Ba₂SrFeS₆ [I4/m, No. 87] | PBEsol | magnetic moment per atom 0.38 μ_B/atom
MgFeGeO₄ [Imma, No. 74] | r2SCAN+U | single-axis rms displacement u_rms (Mg, 298 K) 0.070 Å | single-axis rms displacement u_rms (Fe, 298 K) 0.066 Å | single-axis rms displacement u_rms (Ge, 298 K) 0.056 Å | single-axis rms displacement u_rms (O, 298 K) 0.070 Å
Cu2Al2W3MoO16 [P1] | HSE06 | calculated Eg (direct) 1.89 eV | calculated fundamental gap including spin–orbit effects 1.81 eV | crystallographic density Dx 7.05 g cm⁻³ | formation energy ΔEcp relative to the most competing phases 69 meV atom⁻¹
C₁₅H₁₅NSe₂ [P1̄, No. 2], point defect P_N, in equilibrium with the phases into which the crystal would decompose | r2SCAN+rVV10 with HSE06 band edges | formation energy with the Fermi level at midgap 2.42 eV
magnesium metagermanate [Pbca, No. 61], point defect Oᵢ | r2SCAN with HSE06 band edges | ZPL energy for hole capture by the -1 charge state 2.50 eV | reorganisation energy λ for hole capture by a centre of charge -1 1.68 eV | luminescence band maximum for radiative capture of a hole by the defect with charge -1 0.82 eV | free-to-bound emission linewidth at 300 K (hole capture in charge state -1) 0.73 eV
CdAlSbSe [R3m, No. 160], -3% biaxial strain in the (0001) plane, other dimensions held | PBEsol | lowest ω_opt(Γ) (< 0 if imaginary) 35.57 cm-1
AuInGa2 [P21/m] | r2SCAN | per-atom electron population of the occupied Au(5d) states 9.5 | band center ε_5d − EF of occupied Au states -5.47 eV | per-atom electron population of the occupied In(5s) states 1.2 | band center ε_5s − EF of occupied In states -5.07 eV | per-atom electron population of the occupied In(5p) states 1.8 | band center ε_5p − EF of occupied In states -4.17 eV
Y₃RuAl₃ [C2/m, No. 12] | r2SCAN | ε′(633 nm) -1.5 | imaginary part of the dielectric function at 633 nm 15
HgGeSb₂ [I4̄2d, No. 122] | r2SCAN+rVV10 | cell volume per atom 31.0 Å^3/atom
CsZnAcF₆ [Imma, No. 74] | r2SCAN | mh* along c 1.5 mₑ | m*h,b 2.5 mₑ
BaSr₂F [Fd3̄m, No. 227] | r2SCAN+rVV10 (remark: metallic, and in good metals electrons carry most of the heat) | Pugh's ratio B/G 1.73 | longitudinal sound velocity 3.41 km/s | transverse sound velocity 1.95 km/s | Debye sound velocity vD 2.17 km/s | Debye temperature θD 181 K | κ_min 0.32 W/mK
BiCuS2 [Pnma] | phonons at Γ and the response to a field (r2SCAN+rVV10) | total (electronic + ionic) dielectric constant passed to AMSET 24.0 | effective phonon energy for polar optical scattering 23 meV
Ba2BiSbS5 [Cmc21] | HSE06 + spin-orbit coupling | undoped conductivity σ along lattice vector c divided by scattering time τ at 300 K 0.034 ×10¹⁸ per Ω m s | undoped conductivity σ along lattice vector c divided by scattering time τ at 600 K 0.67 ×10¹⁸ per Ω m s | undoped conductivity σ along lattice vector c divided by scattering time τ at 900 K 2.2 ×10¹⁸ per Ω m s
U₃ReO₁₂ [Im3̄m, No. 229], +0.75% biaxial strain in the (110) plane | r2SCAN | magnetic moment per atom 0.06 μ_B/atom
TiAu4Al [C2/m] | r2SCAN | shear modulus G 47.1 GPa | Young's modulus 129 GPa | Poisson coefficient 0.36 | crystallographic density Dx 14.4 g cm⁻³ | bulk modulus of elasticity 157 GPa | universal anisotropy index (5G_V/GR + KV/KR − 6) 1.8
Ba₂Sn₃O₈ [C2/m, No. 12], point defect N_O, site 4i at 0.09 0 0.4 | r2SCAN with HSE06 band edges | trap depth Ec − Et (3+/2+) 3.51 eV | trap level Et − Ev (0/−) 2.02 eV | trap depth Ec − Et (0/−) 1.85 eV
NiV2F12 [P-1] | r2SCAN+U+rVV10 | average QTAIM atomic volume of Ni 8.5 Å^3 | average QTAIM atomic volume of V 5.7 Å^3 | average QTAIM atomic volume of F 13.1 Å^3
GdCrF₆ [R3̄, No. 148] | r2SCAN+U | effective density of states for holes at T = 300 K 2.8e+21 per cm³ | ΔE to next VB (same spin) 0.00 eV | magnitude of the VBM offset between spin channels 1.88 eV
CuTe2 [P-3m1] | r2SCAN+rVV10 | per-atom electron population of the occupied Cu(3d) states 9.7 | band center ε_3d − EF of occupied Cu states -3.35 eV | per-atom electron population of the occupied Te(5s) states 1.9 | band center ε_5s − EF of occupied Te states -11.51 eV | per-atom electron population of the occupied Te(5p) states 4.2 | band center ε_5p − EF of occupied Te states -3.33 eV
AgIn₅S₈ [F4̄3m, No. 216], point defect Mg_In, site 4c at 0.25 0.25 0.25, in the growth that favours it most | r2SCAN with HSE06 band edges (remark: further charges may be stable) | defect formation energy ΔHD,q (q = +3, EF = EV) 1.47 eV | defect formation energy ΔHD,q (q = +2, EF = EV) 0.89 eV | defect formation energy ΔHD,q (q = +1, EF = EV) 0.65 eV | defect formation energy ΔHD,q (q = -1, EF = EV) 1.01 eV
BaScAsH2 [Cmcm] | r2SCAN | cell volume per atom 18.8 Å^3/atom
Na₃Ca₃InP₄ [P6₃mc, No. 186] | r2SCAN | E_above_hull 5 meV atom⁻¹ | E_coh per atom 3.23 eV per atom | crystallographic density Dx 2.64 g cm⁻³ [experimental value: Na3Ca3InP4 (phase not stated): density 2.62 g/cm³ (200 K, hexagonal, X-ray density)]
FePtAu₂ [P4mm, No. 99] | r2SCAN | bulk elastic modulus 174 GPa
Cs₂Se₅ [P2₁2₁2₁, No. 19] | r2SCAN+rVV10 | shear modulus G 6.5 GPa | Young's modulus 16.9 GPa | Poisson coefficient 0.30 | crystallographic density Dx 4.52 g cm⁻³ | bulk modulus of elasticity 14.0 GPa | universal anisotropy index (5G_V/GR + KV/KR − 6) 0.60
Mg2Pt3O8 [C2/m] | r2SCAN + spin-orbit coupling | intrinsic σ/τ at 900 K 0.00024 ×10¹⁸ per Ω m s
In₃AlAs₄ [I4̄2m, No. 121] | r2SCAN | shear modulus G 32 GPa | Young's modulus 83 GPa
Na3MoO4 [I-42m] | r2SCAN | cell volume per atom 14.7 Å^3/atom
RbVBr5 [Imm2] | r2SCAN+U+rVV10 | magnetic moment at the V site 1.06 μB
Y3GaS [Cmcm] | r2SCAN+rVV10 | C44 30.3 GPa | C55 44.0 GPa | C66 66.1 GPa
InSb₄F₁₃ [I4̄, No. 82] | r2SCAN | no 1.681 | refractive index for light polarized along the c axis 1.713
BaS₈ [C2/c, No. 15] | r2SCAN | crystallographic density Dx 2.47 g cm⁻³ | formation energy ΔEcp relative to the most competing phases 49 meV atom⁻¹ | E_coh per atom 3.37 eV per atom
Cs2Ga2TeS3 [Cm] | r2SCAN+rVV10 | occupied Te 5s band center relative to the valence band maximum -9.75 eV | per-atom electron population of the occupied Te(5p) states 4.6 | occupied Te 5p band center relative to the valence band maximum -1.12 eV | per-atom electron population of the occupied S(3p) states 4.8 | occupied S 3p band center relative to the valence band maximum -1.99 eV